L12 MnNi₃, tungsten substitutional on nickel (W_Ni), 1 out of 24 by DFT (PBEsol) => substitution energy 0.33 eV
Sr₂Pt₂Cu [Immm, #71] by r2SCAN meta-GGA => electrons per atom (filled shells, Pt 5d) 9.4, band centre from the Fermi level (filled shells, Pt 5d) -2.99 eV, electrons per atom (filled shells, Cu 3d) 9.8, band centre from the Fermi level (filled shells, Cu 3d) -2.60 eV
CaLa₂O₄(100) surface [Pnma, #62], outermost layer half a layer of Ca, subsurface O, from the bulk band edges by HSE06 hybrid DFT => surface electron affinity 0.27 eV
K₄La₃PrSe₈ [R3̄m, #166] by r2SCAN+rVV10 shifted to the HSE06 gap (remark: 4f levels left out) => onset of direct absorption at 1 per μm 3.27 eV, computed onset above band gap 0.38 eV, onset of direct absorption at 10 per μm 3.39 eV, direct absorption at 589 nm 0.00 per μm, efficiency of an ideal solar cell 0.5 μm thick by direct absorption 2.4 %
Cs2TlLaO4 [I-4] by r2SCAN+rVV10 => energy of formation -1.94 eV per atom
CaFe₃O₅ [Cmcm, #63], temperature: 300 by Boltzmann equation in r2SCAN+U (remark: without scattering by spins) => mean lattice thermal conductivity in r2SCAN+U at 300 K 5.82 W/(m K), lattice thermal conductivity in its worst direction at 300 K by the Boltzmann equation in r2SCAN+U 4.61 W/(m K), ratio of the best direction's lattice thermal conductivity to the worst's at 300 K by the Boltzmann equation in r2SCAN+U 1.62
ZnZr(SO₄)₃ [R3c, #161] by r2SCAN meta-GGA => electron density of states mass 8.6 m_e, effective density of conduction states at 300 K 6.3e+20 per cm³, distance to the next conduction band 0.00 eV, hole mass 7.1 m_e, hole density of states mass 11 m_e, effective density of valence states at 300 K 9.4e+20 per cm³
selenium [C222₁, #20] by r2SCAN meta-GGA => powder d 33.7 pm/V, largest d with pump and harmonic polarised alike 46.1 pm/V, Miller ratio 0.103 pm/V